Computed values

In experiments on K2MnF4 (I4/mmm), the ordered moment is 4.54 μB (K2NiF4 type, single crystal, for Mn, 4.2 K, neutron scattering).
Q: What does r2SCAN+U give for K2MnF4 (space group I4/mmm)?
A: The largest spin moment within a sphere is 4.22 μB.

Q: What does r2SCAN meta-GGA give for Co2FeSe4 (space group C2/m)?
A: The largest spin moment within a sphere is 3.15 μB.

Q: What does r2SCAN meta-GGA give for AgBi2IrO8 (space group Cmmm)?
A: The largest spin moment within a sphere is 0.68 μB.

Q: What does r2SCAN meta-GGA give for Na2PbUS4 (space group P2/m)?
A: The largest spin moment within a sphere is 1.92 μB.

Task: estimate the r2SCAN meta-GGA result for UPd2Ga (space group Pnma).
Answer: largest spin moment within a sphere 2.46 μB and best other order less best altermagnet -8.4 meV per magnetic atom

Task: estimate the r2SCAN meta-GGA result for Ti4CoN2 (space group Cmcm).
Answer: largest spin moment within a sphere 0.73 μB

Q: What does r2SCAN+rVV10 give for Y5Mn2Te2 (space group Cmcm)?
A: The largest spin moment within a sphere is 3.53 μB.

Task: estimate the r2SCAN meta-GGA result for MoCr2Pt8 (space group C2/m).
Answer: largest spin moment within a sphere 3.04 μB

Task: estimate the r2SCAN meta-GGA result for Ca2LaRuO6 (space group Pc).
Answer: largest spin moment within a sphere 1.60 μB and best other order less best altermagnet -0.6 meV per magnetic atom

Task: estimate the r2SCAN meta-GGA result for U3Rh3Sb4 (space group I-43d).
Answer: largest spin moment within a sphere 2.13 μB, mean spin splitting in the top 1 eV of filled states 0.011 eV, mean spin splitting in the bottom 1 eV of empty states 0.017 eV, largest spin polarisation of a current 0.0 % and best other order less best altermagnet 3.7 meV per magnetic atom

Q: What does r2SCAN+rVV10 give for V2WS6 (space group C2/m)?
A: The largest spin moment within a sphere is 0.86 μB.

Q: What does r2SCAN+rVV10 give for Ba2ZnUSe5 (space group Cmc21)?
A: The largest spin moment within a sphere is 1.99 μB and the best other order less best altermagnet is -1.0 meV per magnetic atom.

Q: What does r2SCAN meta-GGA give for Na2RuNbO6 (space group P21/c)?
A: The largest spin moment within a sphere is 1.43 μB, the mean spin splitting in the top 1 eV of filled states is 0.014 eV, the mean spin splitting in the bottom 1 eV of empty states is 0.007 eV and the best other order less best altermagnet is -4.2 meV per magnetic atom.

Task: estimate the r2SCAN meta-GGA result for Ag2AlCr2S6 (space group C2/m).
Answer: largest spin moment within a sphere 2.48 μB

Q: What does r2SCAN meta-GGA give for YSc2Sn (space group Cmcm)?
A: The largest spin moment within a sphere is 0.30 μB.

Q: What does r2SCAN+U give for Fe-cordierite (Fe2Al4Si5O18)?
A: The largest spin moment within a sphere is 3.52 μB, the mean spin splitting in the top 1 eV of filled states is 0.001 eV, the mean spin splitting in the bottom 1 eV of empty states is 0.004 eV and the best other order less best altermagnet is 0.0 meV per magnetic atom.

Task: estimate the r2SCAN+rVV10 result for La4MnSe7 (space group Cm).
Answer: largest spin moment within a sphere 4.43 μB

Q: What does r2SCAN meta-GGA give for YCoSi (space group P4/nmm)?
A: The largest spin moment within a sphere is 0.93 μB.

Task: estimate the r2SCAN+U result for MgMnInO4 (space group P4122).
Answer: largest spin moment within a sphere 3.39 μB and best other order less best altermagnet -3.7 meV per magnetic atom

Q: What does r2SCAN meta-GGA give for HfMnSi (space group Pnma)?
A: The largest spin moment within a sphere is 3.05 μB and the best other order less best altermagnet is -33 meV per magnetic atom.

Q: What does r2SCAN meta-GGA give for Sc3Fe2Si3 (space group Cmcm)?
A: The largest spin moment within a sphere is 1.81 μB and the best other order less best altermagnet is -33 meV per magnetic atom.

Experiment gives CaCuO2 (P4/mmm) an ordered moment of 0.51 μB (for Cu).
Q: What does r2SCAN+U give for CaCuO2 (space group P21/m)?
A: The largest spin moment within a sphere is 0.60 μB.

Task: estimate the r2SCAN meta-GGA result for Co5GaAl4 (space group P4/mmm).
Answer: largest spin moment within a sphere 0.69 μB

Task: estimate the r2SCAN meta-GGA result for Sc2AgSn (space group P4/mmm).
Answer: largest spin moment within a sphere 0.30 μB